DFT results

When Ag3V [P63/mmc, No. 194] is calculated with r2SCAN meta-GGA, the D(E) averaged from about 0.2 eV below to about 0.2 eV above EF is 0.752 states/eV per atom and the maximum atom-resolved spin moment is 2.785 μ_B.
We ran r2SCAN+D3(BJ) on Rh2SnY [I4/mmm, No. 139] and found that its D(E) averaged from about 0.2 eV below to about 0.2 eV above EF is 0.356 states/eV per atom and its avg. Fermi velocity vF is 5.920 10⁵ m/s.
When Au4Cu [I4/mmm, No. 139] is calculated with r2SCAN meta-GGA, the D(E) averaged from about 0.2 eV below to about 0.2 eV above EF is 0.261 states/eV per atom.
We ran DFT (PBEsol) on AlW [P63/mmc, No. 194] (on the lattice of TaAl) and found that its D(E) averaged from about 0.2 eV below to about 0.2 eV above EF is 0.639 states/eV per atom, its avg. Fermi velocity vF is 5.848 10⁵ m/s, its free-carrier plasma energy averaged over all directions is 6.346 eV, its in-plane Drude plasma frequency is 5.965 eV, its unscreened plasma frequency along c is 7.048 eV and its ρ × λ (directional average) is 7.937 10⁻¹⁶ Ω m².
We ran BLYP+SOC on MnNi5 [P-62m, No. 189] (-2.25% biaxial strain in the (0001) plane) and found that its D(E) averaged from about 0.2 eV below to about 0.2 eV above EF is 1.368 states/eV per atom, its maximum atom-resolved spin moment is 2.723 μ_B and its magnitude of the largest atomic orbital magnetic moment is 0.039 μ_B.
When AuBaMg2 [R3m, No. 160] is calculated with SCAN, the D(E) averaged from about 0.2 eV below to about 0.2 eV above EF is 0.606 states/eV per atom and the avg. Fermi velocity vF is 5.173 10⁵ m/s.
We ran DFT-LDA on CdGeBi2 [I-42d] (on the lattice of CdPbBi2) and found that its D(E) averaged from about 0.2 eV below to about 0.2 eV above EF is 0.229 states/eV per atom.
When Ge2HfN2Zr3 [P3m1, No. 156] is calculated with vdW-DF-cx, the D(E) averaged from about 0.2 eV below to about 0.2 eV above EF is 0.407 states/eV per atom.
We ran DFT-LDA on CuGe4Se3Te2 [I4mm] (at 2 GPa) and found that its D(E) averaged from about 0.2 eV below to about 0.2 eV above EF is 0.408 states/eV per atom.
We ran AM05 on Cu2LiY2 [P4/mbm, No. 127] (at 2 GPa) (remark: doubtful) and found that its D(E) averaged from about 0.2 eV below to about 0.2 eV above EF is 0.829 states/eV per atom.
We ran DFT (PBEsol) on AgGa4PdTi2 [Amm2, No. 38] and found that its D(E) averaged from about 0.2 eV below to about 0.2 eV above EF is 0.644 states/eV per atom.
We ran r2SCAN meta-GGA on NbSSe2Sn2Te3 [Cm, No. 8] and found that its D(E) averaged from about 0.2 eV below to about 0.2 eV above EF is 0.234 states/eV per atom.